MoReS3Se (space group P3m1), Sb substituting for Se, 1 in 4 | PBE+rVV10L (remark: doubtful: it includes the strain energy of another functional's geometry) | energy of substitution: -0.1 eV
GaSe (space group P-6m2), Si substituting for Ga (site 2 of 2), 1 in 16 | PBE+D3(BJ) (remark: doubtful) | energy of substitution: 1.6 eV
1T-vanadium disulfide, Te-for-S substitution, 1 in 18 | vdW-DF-cx (remark: doubtful: it includes the strain energy of another functional's geometry) | energy of substitution: 1.3 eV
SrCu$_2$Sb$_2$ (space group Cmme), Pb-for-Sb substitution (5-fold site), 1 in 12 | SevenNet-l3i5 (machine-learned potential) | energy of substitution: 0.6 eV
K3LiGe4 (space group Pnma), Sr substituting for K (16-fold site), 1 in 12 | DFT (PBE) (remark: doubtful: it includes the strain energy of another functional's geometry) | energy of substitution: 0.2 eV
In$_2$AlAs$_3$ (space group Cm), Pb-for-Al substitution, 1 in 5 | DFT (PBEsol) (remark: doubtful) | energy of substitution: 1.5 eV
MoSeTe (space group P$\bar{6}$m2), Al-for-Mo substitution (next to 6 Se), 1 in 8 | optB88-vdW (remark: doubtful: it includes the strain energy of another functional's geometry) | energy of substitution: 1.9 eV
epsilon-ditungsten carbide, S-for-C substitution (site 1 of 2), 1 in 9 | r2SCAN meta-GGA (remark: doubtful: it includes the strain energy of another functional's geometry) | energy of substitution: 2.5 eV